At the GGA-PBEsol level, TiHf$_3$O$_8$ (space group Pmm2) shows a cell volume of 128.3 Å³, a number of formula units Z of 1 and a volume per atom of 10.69 Å³. According to r²SCAN, Sc$_6$GeSe$_5$ (space group C2/m) has a unit-cell volume of 493.4 Å³ and a number of atoms in the cell of 24. At the GGA-PBEsol level, AuAg$_3$Mg$_4$ (space group Im$\bar{3}$m) shows a conventional cell volume (16 atoms) of 280.8 Å³. At the GGA-PBE level, MgTm4Fe (space group F-43m) shows a unit-cell volume (96 atoms) of 2389 Å³. At the SevenNet-l3i5 (machine-learned potential) level, BaAl2HfO6 (space group I-42m) shows a unit cell volume (Z = 2) of 219.2 Å³. According to r²SCAN, Ga$_5$CuTe$_8$ (space group P$\bar{4}$2m) has a volume of the conventional unit cell of 425.6 Å³, a number of atoms in the cell of 14 and a volume per atom of 30.40 Å³. According to r²SCAN, TaAsS (space group P4/nmm) has a unit cell volume of 103.7 Å³ and a number of formula units Z of 2. According to TM, ScCsSTe (space group R3m) has a volume of the conventional unit cell (hexagonal axes, 12 atoms) of 359.0 Å³.